Calculated properties

We ran HSE06 on a sheet of SnGeTe2 (two layers, turned 180°, Sn over a deeper Te) (remark: doubtful) and found that its vacuum work function is 4.95 eV.
We ran r2SCAN on the (212) face of HfBeGa2 (space group P4/mmm) and found that its vacuum work function is 4.29 eV.
When the (001) surface of YMg11Pd (space group C2/m) (ending in 2 Mg over 2 Mg and MgPd) is calculated with r2SCAN, the vacuum work function is 3.49 eV.
When the (110) face of Al5Te4Se4 (space group F-43m) is calculated with r2SCAN, the vacuum work function is 5.80 eV.
When the (100) face of MnFe5Ni6 (space group C2/m) (12.2 Å thick layer) is calculated with r2SCAN (remark: doubtful: this method may have relaxed the cell to another structure than the given one), the vacuum work function is 4.77 eV.
When the (11-20) face of ordered HfTe0.5Se0.5 (space group P-6m2) is calculated with r2SCAN, the vacuum work function is 3.51 eV.
We ran r2SCAN on the (10-10) face of Sc2Fe3Al (space group P63/mmc) (top layer Sc2Fe, then 2 Fe) and found that its vacuum work function is 3.61 eV.
When the (100) face of half-Heusler NiZnSb (top layer Ni, then ZnSb) is calculated with r2SCAN, the vacuum work function is 4.09 eV.
We ran r2SCAN on the (001) face of MgPdSi (space group P21/c) (top layer Pd, then Pd) and found that its vacuum work function is 4.39 eV.
We ran r2SCAN on the (101) surface of MgZr2Ag (space group P4mm) (ending in Ag over Mg) and found that its vacuum work function is 3.95 eV.
We ran r2SCAN on the (111) face of CaIn (space group Pm-3m) (top layer half a layer of In, then Ca) and found that its vacuum work function is 3.44 eV.
We ran MGGAC on the (110) surface of Nb2VAu (space group P4/mmm) (4.6 Å film) and found that its vacuum work function is 4.31 eV.